Computed values

SnPb3Se4 (Pm-3m, cubic) | DFT-LDA | unit-cell volume (8 atoms): 217.0 Å³ | volume per atom: 27.13 Å³
Co5Al4Si (P4/mmm) | AM05 | unit-cell volume: 110.5 Å³ | number of formula units Z: 1
In8GeO8 (Fm-3m) | GGA-PBEsol | unit-cell volume: 1155 Å³ | number of atoms in the cell: 68
BaLa3 (P4/mmm, tetragonal) | r2SCAN+SOC | unit-cell volume (4 atoms): 167.2 Å³
Zr2Ti3O5 (C2/m, monoclinic) | r2SCAN meta-GGA | unit-cell volume: 239.5 Å³ | number of formula units Z: 2
PbAl2O4 (lead aluminate) (Ama2, orthorhombic) | SevenNet-l3i5 (machine-learned potential) | unit-cell volume (Z = 4): 412.0 Å³ | volume per atom: 14.71 Å³
LuScNi2Ga4 (Amm2, orthorhombic) | MACE-MPA-0 (machine-learned potential) | unit-cell volume (16 atoms): 256.8 Å³
Bi4SSe5 (C2/m, monoclinic) | PET-OMat-S (machine-learned potential) | unit-cell volume (20 atoms): 631.0 Å³